[HSE06] Hf₆PtC₄ (Cmcm): magnetic moment = 0.00 μB/formula unit
[PBE] Pu3Ru2Ag (P4/mmm): net moment = 8.7 μB/formula unit
[r²SCAN] YNb3Se6 (P6322): total spin moment = 0.00 μB per formula unit
[r²SCAN+rVV10] ilmenite-type NiMnO₃ (R3̄): magnetic moment per formula unit = 1.0 μB
[r²SCAN+rVV10] Rb₃ScNp₂Te₆ (C2/m): total spin moment = 8.00 μB per formula unit
[LAK] VPtGa (P6̄2m) (remark: another spin order may be lower): total magnetic moment = 1.95 μB/formula unit
[PBEsol+SOC] Co₂In₃ (P3̄m1) (remark: another spin order may be lower): net magnetic moment = 0.69 μB/formula unit
[r²SCAN] Ti₄Zn₃In (P4/mmm): magnetic moment = 0.00 μB/formula unit
[r²SCAN] MnPd₁₂Cu₆ (R3̄): total magnetization per formula unit = 0.00 μB
[PBEsol] V₆Mn₄CoPd (I4/mmm) (remark: another spin order may be lower): magnetic moment = 1.07 μB/formula unit
[r²SCAN] KTeOF₅ (P4/nmm): net magnetic moment = 0.00 μB per formula unit
[PBE] Zr2FeAl3 (R-3m): magnetic moment = 1.63 μB per formula unit